Computed values

HSEsol predicts that Al2SbAs [Pmn21] has a unit-cell volume of 203.8 Å³ and a number of formula units Z of 2.